Within r2SCAN+rVV10, C14H15ClN2O (P-1) is found to have a size of the Cl NMR quadrupolar coupling CQ of 5.27 MHz and a highest pure quadrupole resonance frequency of chlorine of 2.79 MHz.
Au₇Ge (Fm3̄m, No. 225) was studied in r2SCAN, where its average net Bader charge per Au atom equals -0.07 e and its average net Bader charge per Ge atom equals 0.47 e.
Within r2SCAN, Ca₂HfNbAs₄ (P2/m, No. 10) is found to have an ε″ (interband, 0.5 eV) of 15, an ε″ (interband, 0.75 eV) of 15, an ε″ (interband, 1 eV) of 14, an ε″ (interband, 1.25 eV) of 13, an ε″ (interband, 1.5 eV) of 12 and an ε″ (interband, 2 eV) of 8.8.
Within r2SCAN+rVV10 shifted to the HSE06 gap, Rb₄SrBr₆ (R3̄c, No. 167) is found to have a RI (long-wavelength limit) of 1.66, an optical dielectric constant of 2.74, a real part of the complex refractive index at 589 nm of 1.68, a long-wavelength refractive-index anisotropy of 0.006, a birefringence Δn at 589 nm of 0.006 and an Abbe value of 37.
LiUVO₆ (P1̄, No. 2) was studied in r2SCAN, where its volume per atom equals 16 A^3/atom.
Within r2SCAN, chalcopyrite AgGaSe2 (I-42d) (+2.4% uniaxial strain along [110], other dimensions held) is found to have an elastic strain energy of 3.906 meV/atom and a uniaxial tensile stress (negative in compression) of 2.053 GPa.
SnSb₃ (R3̄m, No. 166) was studied in revTPSS, where its volume per atom equals 29 A^3/atom.
Within r2SCAN, perovskite lanthanum rhodate is found to have an electric field gradient (EFG) Vzz at lanthanum nuclei of -10.1 ×10²¹ V/m², an EFG asymmetry parameter η at the La site of 0.39, a size of the La NMR quadrupolar coupling CQ of 50.3 MHz, a highest pure quadrupole resonance frequency of lanthanum of 10.6 MHz, an electric field gradient (EFG) Vzz at rhodium nuclei of -1.87 ×10²¹ V/m² and an EFG asymmetry parameter η at the Rh site of 0.70.
Within vdW-DF3-opt1, Na₃PSe₄ (sodium tetraselenophosphate) (Pmn2₁, No. 31) is found to have a calculated smallest valence-to-conduction band gap at the same k-point of 1.806 eV.
SrPt (Cmcm) was studied in r2SCAN, where its density of states at the Fermi level with spin-orbit coupling equals 0.14 per eV per atom.
Within r2SCAN, Sc8CTe4Se3 (R-3m) is found to have a bulk elastic modulus of 80 GPa.
Within r2SCAN+U, Rb2FePu3O12 (C2/m) is found to have an average net Bader charge per Rb atom of 0.92 e, an average net Bader charge per Fe atom of 2.00 e, an average net Bader charge per Pu atom of 2.73 e and an average net Bader charge per O atom of -1.00 e.